Computed values

RbAu2TaSe4 (P2) / r²SCAN / net magnetic moment 0.00 μB per formula unit
NaLi3SiO4 (P42/m) / r²SCAN / total magnetic moment 0.00 μB/formula unit
MoCo (R-3m) / r²SCAN / total spin moment per formula unit 0.00 μB
Rh2MnSe6 (C2/m) / AM05 (remark: another spin order may be lower) / net moment per formula unit 1.70 μB
Ti2MoB6 (R-3m) / r²SCAN / magnetic moment per formula unit 0.00 μB
BaAu2O2 (I41/amd) / r²SCAN / magnetic moment 0.00 μB per formula unit
Cu3SiO4 (Cccm) / r2SCAN+U+rVV10 / net magnetic moment 0.00 μB per formula unit
GdNbN2S (Cmcm) / PBE / magnetic moment 0.00 μB per formula unit